Computed values

Task: estimate the RPBE result for a (101) slab of orthorhombic CrP (chromium phosphide) (No. 62).
Answer: O adsorption energy (RPBE) 0.15 eV, C adsorption energy (RPBE) 2.98 eV and DFT-RPBE ΔΔE_ads(C − O) 2.82 eV